Computed values

BaO (P63/mmc), electrons
functional: r2SCAN + SOC
maximum power factor divided by relaxation time at 300 K: 6.3 ×10¹⁰ W/(m K² s)
maximum power factor divided by relaxation time at 600 K: 24 ×10¹⁰ W/(m K² s)
maximum power factor divided by relaxation time at 900 K: 50 ×10¹⁰ W/(m K² s)

BaPdF6 (R-3m)
functional: r²SCAN
remark: has imaginary modes
ion-clamped dielectric constant: 2.83
optical refractive index: 1.68
refractive index anisotropy (Δn): 0.081
below-gap reflectance: 0.065
electronic polarizability αe: 10.5 Å³ per formula unit
highest polar LO phonon frequency: 636 cm-1